DFT results

* GeSO$_{3}$ (P2$_{1}$/m, no. 11): DFT-r2SCAN volume of the unit cell (Z = 2) 159.3 Å³
* Hf$_{2}$N$_{2}$S (P6$_{3}$/mmc, no. 194): PET-OMAD-S (machine-learned potential) unit cell volume 138.9 Å³, number of atoms in the cell 10
* calcium trisulfide (P$\bar{4}$2$_{1}$m, no. 113): DFT-r2SCAN cell volume (Z = 2) 164.3 Å³
* Ni$_{2}$OS (P3m1, no. 156): DFT-PBEsol volume of the conventional unit cell (4 atoms) 49.93 Å³
* Y4PdZn2Al (R-3m): DFT-r2SCAN volume of the conventional unit cell (hexagonal axes) 540.3 Å³, number of formula units Z 3
* HgAt (Fm$\bar{3}$m, no. 225): DFT-PBEsol volume of the conventional unit cell 270.4 Å³, number of atoms in the cell 8, volume per atom 33.80 Å³
* ZnSnMg$_{4}$O$_{6}$ (C2/m, no. 12): DFT-HSE06 volume of the conventional unit cell (Z = 2) 254.1 Å³
* zinc(II) oxide (P6$_{3}$/m, no. 176): DFT-r2SCAN cell volume V (Z = 6) 170.7 Å³